DFT results

According to r2SCAN+rVV10, Bi3La2SnZn (space group P-4m2) has a C_abs/V of a small sphere in water (400–700 nm) of 13 μm²/μm³ and a C_abs/V of a small sphere in water (700–1350 nm) of 8.2 μm²/μm³. At the r2SCAN level, Ga3La3Ni (space group C2/m) shows a maximum ρλ over the transport axes of 33.2 ×10⁻¹⁶ Ω m².